Simulation summary

rhombohedral MnVF6 (R-3); r2SCAN+U; volume of the unit cell (hexagonal axes): 316.6 Å³; number of atoms in the cell: 24; volume per atom: 13.19 Å³
rhombohedral NaRb2TlI6 (R-3); r2SCAN+rVV10; volume of the unit cell (hexagonal axes): 1262 Å³; number of formula units Z: 3
rhombohedral ordered Sn0.6Si0.3Ge0.1 (R3m); DFT-PBEsol; volume of the unit cell (hexagonal axes): 864.0 Å³; number of atoms in the cell: 30
orthorhombic Cu4In3Bi (Pmm2); DFT-r2SCAN; volume of the unit cell: 153.2 Å³; number of formula units Z: 1
Zr4SnB2N2 (P-6m2); DFT-PBEsol; volume of the unit cell: 120.8 Å³; number of formula units Z: 1
monoclinic Ni2CuTe4S2 (Cm); r2SCAN+D3(BJ); volume of the unit cell (18 atoms): 359.6 Å³; volume per atom: 19.98 Å³
B2O3 (Cc); DFT-r2SCAN; volume of the unit cell: 141.6 Å³; number of atoms in the cell: 20; volume per atom: 7.080 Å³
monoclinic BaAgSbSe3 (P21/m); DFT-r2SCAN; volume of the unit cell (12 atoms): 340.8 Å³
orthorhombic Pb2V2O7 (lead pyrovanadate) (Imma); PBE+U; volume of the unit cell (Z = 4): 566.3 Å³; volume per atom: 12.87 Å³
rhombohedral Ti2CO (R3m); DFT-r2SCAN; volume of the unit cell (hexagonal axes): 120.5 Å³; number of atoms in the cell: 12
monoclinic Ti2Cu3 (C2/m); SG4; volume of the unit cell (Z = 2): 134.7 Å³
rhombohedral ZnGeN2 (zinc germanium nitride) (R-3m); DFT-PBE; volume of the unit cell (hexagonal axes, Z = 3): 118.4 Å³
orthorhombic H2Cl3 (Fdd2); HSE06+D3(BJ) (remark: doubtful: it relaxed to a cell whose proportions differ from the given one's by over 8%); volume of the unit cell (40 atoms): 765.4 Å³
rhombohedral Mg2Cd3S4Te (R3m); DFT-PBEsol; volume of the unit cell (hexagonal axes): 772.5 Å³; number of formula units Z: 3
orthorhombic SrPdAu (Imma); DFT-r2SCAN; volume of the unit cell: 256.6 Å³; number of atoms in the cell: 12
hexagonal Sc2AlBN4 (P-6m2); DFT-r2SCAN; volume of the unit cell: 89.42 Å³; number of formula units Z: 1